Computed values

B2Ti [I41/amd] by PBEsol -> unit cell volume (Z = 4) 99.84 Å³
V3BrCl5 [Cm] by r²SCAN -> volume of the unit cell 381.4 Å³, number of atoms in the cell 18